| Compound | Symmetry | System | Functional | Remark | Result |
|---|---|---|---|---|---|
| CrB-type tantalum monoboride | - | Te at infinite dilution | r²SCAN | it replaces Ta | solution energy at the solubility limit 6.40 eV; change in volume on solute incorporation 6.5 Å³ per solute atom |
| Ga4NP2As | Pmm2 | in the Al4NP2As lattice | r²SCAN | - | calculated E_g^dir 0.687 eV |
| InRh5Mg6 | Immm | - | r²SCAN | - | Rh 4d contribution to N(E_F) in states per eV per Rh atom 0.28; In 5s contribution to N(E_F) in states per eV per In atom 0.065; In 5p contribution to N(E_F) in states per eV per In atom 0.34 |
| RbNaZn2P2 | P4mm | - | r²SCAN+D4 | - | direction-averaged hole mass m_h (harmonic mean) 0.493 m0 |
| Ni2CaO4 | P2/c | - | HSE06 | - | optical permittivity ε_opt 5.25; index of refraction (n) 2.29; birefringence 0.583; R (below E_g) 0.154; α_e 10.9 Å³ per formula unit |
| TlPb2PuCl8 | Pmmm | - | r²SCAN+rVV10 | - | DOS effective mass m_d* of the conduction band 11 m0; electron effective density of states (Nc) at 300 K 8.6e+20 cm⁻³; energy distance to the next-lowest conduction band with the same spin orientation 0.04 eV; separation between the spin-up and spin-down conduction band minima 1.26 eV; hole effective mass 9.6 m0; density of states effective mass of holes 6.3 m0 |
| BaGeTeO6 | P-6c2 | - | vdW-DF2 | - | formation enthalpy -1.92 eV atom⁻¹ |
| Sc2Rb3Cl9 (10-11) | R-3c | Cl (out of RbCl3) termination above RbCl2 (out of RbCl3), Sc, Cl, RbCl, Cl, Sc, RbCl3, RbCl3 and Sc, from the bulk band edges | HSE06 | - | E_vac − E_VBM 8.36 eV |
| Ba2ZnSbN | P21/m | at 600 K | r²SCAN+rVV10 | - | κ_L along a in a single 100 nm grain 0.81 W/mK; single-grain lattice thermal conductivity κ_l (b axis, 100 nm grain) 1.3 W/mK; κ_L ∥ c (within one 100 nm grain) 0.65 W/mK |
| Sn6YSr | P4/mmm | - | r²SCAN | metallic, and in good metals electrons carry most of the heat | electronic thermal conductivity at 300 K from the Wiedemann–Franz law (PBEsol+SOC) 29 W/mK; B/G ratio 2.16; speed of longitudinal sound waves 3.56 km/s; transverse acoustic velocity 1.91 km/s; mean sound velocity v_m 2.13 km/s; θ_D 211 K; minimum lattice thermal conductivity 0.46 W/mK |
| Y4SrBaO8 | Pmc21 | - | r²SCAN | - | E_hull 4 meV atom⁻¹; energy of cohesion 6.68 eV atom⁻¹; crystallographic density D_x 5.56 g/cc |
| LiLaO3 | P21/c | - | derived from HSE06, and from the study of self-trapping (r²SCAN, with the carrier's self-interaction removed) | - | calculated band gap minus the self-trapped hole level depth 2.48 eV |
| BiScO4 | Cmmm | Sc on Bi's site | r²SCAN with HSE06 band edges | - | double acceptor level (1-/2-) above E_v 1.12 eV; double acceptor level (1-/2-) below E_c 0.63 eV |
| double perovskite SmBa2SbO6 | - | p-type carriers | r²SCAN+SOC | - | maximum S²σ/τ at 300 K 34 ×10¹⁰ W/(m K² s); maximum S²σ/τ at 600 K 59 ×10¹⁰ W/(m K² s); maximum S²σ/τ at 900 K 71 ×10¹⁰ W/(m K² s) |
| Sr3Ni2O5 | Immm | - | r²SCAN+U | without LO-TO splitting | highest-frequency Γ mode without LO–TO splitting 620 cm^-1 |
| GaAuZn2Te4 (110) | I-42m | - | r²SCAN | - | surface energy per unit area 0.27 J/m^2 |